Computed values

compound; symmetry; case; functional; result; measured
CrPt3; Pm-3m; on the lattice of CrAu3; r2SCAN; magnetic moment 0.80 μB/atom; unstrained CrPt3 (Cu3Au type, Pm-3m): saturation moment per atom 0.545 μB (0 K, ordered state)
Fe3Ir4; I4/mmm; -; r2SCAN; "states at Fermi level with spin-orbit coupling 0.84 per eV per atom; cohesive energy with spin-orbit coupling 5.67 eV/atom"; -